DFT results

With a learned potential, Reuss's bound at 300 K, on a structure that the potential relaxed and DFT didn't, we obtain for Cd2Y in No. 191 a Reuss bulk modulus at 300 K from a machine-learning interatomic potential of 57.7 GPa. Calculations on AlBN2 in No. 160 ((11-20) plane strained biaxially by -3%) with PET-OMAD-S (machine-learned potential) yield an E_strained − E_unstrained of 26.77 meV/atom and an average of the two in-plane principal stresses (tension taken as positive) of -17.95 GPa. With r2SCAN+rVV10, we obtain for BrClPd in No. 11 a ρ of 4.96 g/cm^3, an energy relative to competing phases of 41 meV/atom and an atomization energy per atom of 2.93 eV atom⁻¹. With r2SCAN+rVV10, we obtain for Li3NbO4 in Fmm2 a highest zone-centre vibrational wavenumber excluding the longitudinal-optical (LO) shift of 702 cm-1. With PET-MAD, anharmonic (SCPH), on a structure that the potential relaxed and DFT didn't, we obtain for BiIO2Sr in No. 63 (temperature: 300) a static ω_min in the supercell (SCPH, ML potential, T = 300 K) of 17 cm-1, a static-limit frequency of the lowest-lying mode that doubles the unit cell, from SCPH at 300 K with a machine-learned force field of 27 cm-1, a static SCPH frequency of the lowest zone-center optical mode (when polar) at 300 K using an MLIP of 52 cm-1, a SCPH anharmonicity score at 300 K computed with a machine-learned interatomic potential of 0.23, a vibrational free energy F_vib at T = 300 K (SCPH, ML potential) of -17.1 meV/atom and a dynamical stabilization temperature (SCPH, machine-learned potential) of 0.0 K. With r2SCAN+U, we obtain for Bi3Na3O10V2 in No. 38 a ρ of 5.35 g/cm^3 and an energy relative to competing phases of 120 meV/atom. Calculations on Al3Ti in No. 139 (using the VAl3 cell parameters) with r²SCAN yield a basal-plane resistivity due to electron-phonon scattering at 300 K of 8.040 micro-ohm cm, a c-axis ρ_e-ph at 300 K of 8.311 micro-ohm cm, an electron-phonon mass enhancement parameter λ of 0.157 and a mean free path l_e of conduction electrons at 300 K of 18.01 nm. Experiment gives Al3Ti (I4/mmm) a resistivity of 20 μΩ cm (film, approximate value). With GGA-PBEsol, we obtain for half-Heusler NiSiTi (under an applied pressure of 15 GPa) a min. optical phonon freq. at Γ (imag. as negative) of 344.3 cm-1, an average κ_L at 300 K of 52.58 W/(m·K) and a mean κ_lat of the monoisotopic crystal at T = 300 K of 59.30 W/(m·K). Calculations on B7InN8 in No. 35 (under an applied pressure of 4 GPa) with DFT-LDA (remark: doubtful) yield a hole eff. mass (directional harmonic avg.) of 0.707 m0. Calculations on GeMnNa2S4 in No. 82 with r²SCAN yield a maximum local moment m_max of 4.17 μB, a saturation magnetisation μ_0M_s of 0.00 T and an energy gain of the FM state over the most stable alternative spin configuration of -11 meV per magnetic atom. Calculations on SbTi3 in No. 63 with GGA-PBE yield a ρ of 6.19 g/cm^3, an atomization energy per atom of 5.01 eV atom⁻¹ and a density of states at the Fermi energy of 1.06 per eV per atom. Calculations on AlLaO4Sr in No. 63 with r²SCAN yield a formation energy from the elements of -3.44 eV atom⁻¹. With r2SCAN+rVV10, we obtain for RbCuTe in Pmma a ρ of 4.55 g/cm^3, an energy relative to competing phases of 61 meV/atom and an atomization energy per atom of 3.12 eV atom⁻¹. With HSE, we obtain for SrHfN2 in P4/nmm an atomic volume of 16.7 Å³/atom. With GGA-PBEsol, we obtain for the (11-20) face of ordered In0.5Al0.5P0.5As0.5 in No. 160 (4.1 Å thick layer) (remark: doubtful: it includes the strain energy of another functional's geometry) an E_surf of 0.55 J m⁻². Calculations on AlAs4CuSi2 in No. 82 (temperature: 300) with r²SCAN yield a max. principal κ_L (300 K, BTE, r2SCAN) of 32.20 W/(m·K), a lattice contribution to the thermal conductivity along the least conducting axis at 300 K, calculated by solving the BTE with the r²SCAN functional of 28.96 W/(m·K), a highest-to-lowest directional ratio of lattice thermal conductivity κ_l at 300 K obtained by solving the BTE with r2SCAN force constants of 1.11, a lattice contribution to the thermal conductivity at 300 K (directional average, single isotope per element, r2SCAN + BTE) of 31.58 W/(m·K), a r2SCAN Boltzmann-equation mean phonon linewidth relative to frequency at 300 K of 0.5 % and a phonon mean-free-path at a normalised accumulated thermal conductivity of 0.5 at 300 K (Peierls–Boltzmann equation, r²SCAN) of 352.1 nm. With r2SCAN, for the best-conducting or the mean polarisation, we obtain for Ac2Ba5Nb16O40 in No. 10 (wavelength: 555, thickness: 200) (remark: above a zero of ε1 at 1.79 eV that is too damped to count) a lowest plasmon energy for the most conductive or the average polarisation of 13.77 eV. Calculations on Al4BaKSi4 in No. 123 with r²SCAN yield a ρ of 2.80 g/cm^3, an energy relative to competing phases of 43 meV/atom, an atomization energy per atom of 3.78 eV atom⁻¹ and a density of states at the Fermi energy of 0.31 per eV per atom. Calculations on CoNi4Y in No. 191 with r²SCAN yield a ρ of 7.90 g/cm^3, an energy relative to competing phases of 24 meV/atom, an atomization energy per atom of 4.82 eV atom⁻¹ and a density of states at the Fermi energy of 0.79 per eV per atom. Calculations on OZn in No. 216 (under uniaxial strain of -1.2% in the [110] direction) with Tersoff (force field) yield an E_strained − E_unstrained of 0.894 meV/atom and a uniaxial stress σ (positive in tension) of -2.174 GPa. Calculations on H3HfTi in No. 65 with r²SCAN (remark: the magnetic order is undecided) yield a total magnetic moment per atom of 0.00 μ_B/atom. With r2SCAN+rVV10, we obtain for Au6CaP2 in No. 139 a solar absorptance of a flat surface of 38 %, a −Re(ε)/Im(ε) at a wavelength of 633 nm of 0.22 and a reflectance (633 nm) of 54 %. With MACE-MPA-0 (machine-learned potential), we obtain for B2TaTi in No. 123 a min. optical phonon freq. at Γ (imag. as negative) of 167.4 cm-1. With GGA-PBE, we obtain for ScZrCu4Sn2 in P-6m2 a formation energy from the elements of -0.34 eV atom⁻¹.